Calculated properties

Compound	Space group	Functional	Remark	Result
Gd2Co7-type Ni₇Pr₂	-	r2SCAN	-	C11 206 GPa; C12 114 GPa; C13 91.3 GPa; C33 223 GPa; C44 55.2 GPa; C14 6.2 GPa
MgY₃N	Cmmm	r2SCAN	-	C11 132 GPa; C12 17.0 GPa; C13 47.6 GPa; C22 137 GPa; C23 48.4 GPa; C33 126 GPa
Y₃BC₃	Cmcm	r2SCAN	-	C11 250 GPa; C12 57.2 GPa; C13 48.9 GPa; C22 234 GPa; C23 100 GPa; C33 204 GPa
TiHf₂Se₄	C2/m	r2SCAN	-	C11 123 GPa; C12 36.9 GPa; C13 48.5 GPa; C22 126 GPa; C23 43.7 GPa; C33 136 GPa
O₂RhF₆	P1̄	r2SCAN+rVV10	-	C44 7.1 GPa; C55 7.7 GPa; C66 8.2 GPa; C16 -2.8 GPa
Cd₃Tm	Cmcm	r2SCAN	-	C44 31.8 GPa; C55 47.3 GPa; C66 26.7 GPa
ZnV2O4	Cm	r2SCAN+U	-	C44 53.3 GPa; C55 56.6 GPa; C66 63.9 GPa; C15 -16.6 GPa; C25 20.6 GPa; C35 -1.8 GPa
SnAu₂S₃	Cmc2₁	r2SCAN+rVV10	-	C11 21.4 GPa; C12 17.6 GPa; C13 15.7 GPa; C22 45.9 GPa; C23 30.5 GPa; C33 40.5 GPa
Ga₂IrZr₂	P4/mnc	r2SCAN	-	C11 278 GPa; C12 102 GPa; C13 84.1 GPa; C33 226 GPa; C44 113 GPa; C66 95.8 GPa
CaSnF6	Fm-3m	r2SCAN	-	C11 163 GPa; C12 11.2 GPa; C44 8.9 GPa
ThLi₈Se₆	R3̄	r2SCAN	-	C15 -2.4 GPa
BaRuInGa2	P4/mmm	r2SCAN	-	C11 191 GPa; C12 21.8 GPa; C13 15.5 GPa; C33 194 GPa; C44 20.3 GPa; C66 31.2 GPa
Bi₂Sr	P2₁/m	r2SCAN+rVV10	-	C44 21.4 GPa; C55 16.4 GPa; C66 29.7 GPa; C15 -2.3 GPa; C25 -3.4 GPa; C35 -1.7 GPa
Sc₃Y₄S₈	C2/m	r2SCAN	-	C46 0.4 GPa
CuMg₂Ge₂	C2/m	r2SCAN	-	C46 13.1 GPa
Sr₆TeSe₃S₂	C2/m	r2SCAN+rVV10	-	C44 46.0 GPa; C55 26.4 GPa; C66 23.9 GPa; C15 10.3 GPa; C25 -5.4 GPa; C35 -4.9 GPa
BaH₄I₂O₁₀·2H₂O	C2/c	r2SCAN	-	C11 76.4 GPa; C12 29.8 GPa; C13 23.5 GPa; C22 65.2 GPa; C23 37.4 GPa; C33 64.7 GPa
LaRuP	P213	r2SCAN	elastically unstable	C11 98.5 GPa; C12 137 GPa; C44 30.6 GPa
C₁₄H₂₂Cu₃O₁₆S₂	P1̄	r2SCAN+rVV10	-	C11 27.8 GPa; C12 11.0 GPa; C13 14.1 GPa; C22 30.7 GPa; C23 22.9 GPa; C33 33.5 GPa
RuMg₂B₆	Pbam	r2SCAN	-	C44 101 GPa; C55 124 GPa; C66 172 GPa
Rh₉La₃P₂	P3̄m1	r2SCAN	-	C11 208 GPa; C12 142 GPa; C13 140 GPa; C33 198 GPa; C44 54.8 GPa; C14 -17.5 GPa
vanadyl molybdate	Cm	r2SCAN+U+rVV10	-	C46 1.0 GPa
YLaCa	P4/nmm	r2SCAN	-	C11 53.2 GPa; C12 1.8 GPa; C13 18.7 GPa; C33 38.6 GPa; C44 21.1 GPa; C66 8.4 GPa
CaCrCuAs2	I-4m2	r2SCAN	-	C11 117 GPa; C12 41.8 GPa; C13 47.8 GPa; C33 72.7 GPa; C44 5.2 GPa; C66 28.5 GPa
CrAuSe₄	P2/m	r2SCAN	-	C46 -10.0 GPa
Bi₂ZnBa₂	Ibam	r2SCAN+rVV10	-	C44 10.5 GPa; C55 16.5 GPa; C66 13.8 GPa
Pd₈Ge₂As	C2/m	r2SCAN	-	C46 10.0 GPa
C₁₄H₁₄CdN₂O₅	P1̄	r2SCAN+rVV10	-	C44 13.3 GPa; C55 7.3 GPa; C66 8.6 GPa; C14 -2.4 GPa; C15 3.0 GPa; C16 7.2 GPa
TiZnGd₂O₆	P2₁/c	r2SCAN	-	C44 110 GPa; C55 85.0 GPa; C66 64.2 GPa; C15 2.5 GPa; C25 -3.1 GPa; C35 4.4 GPa
V8Sn	I4/mmm	r2SCAN	-	C11 237 GPa; C12 148 GPa; C13 110 GPa; C33 256 GPa; C44 69.0 GPa; C66 65.0 GPa
Sc₅Si₂Se₂	Cmce	r2SCAN	-	C44 52.5 GPa; C55 51.4 GPa; C66 33.3 GPa
La3MoO6	R-3	r2SCAN+U	-	C11 216 GPa; C12 105 GPa; C13 108 GPa; C33 117 GPa; C44 39.3 GPa; C14 -0.7 GPa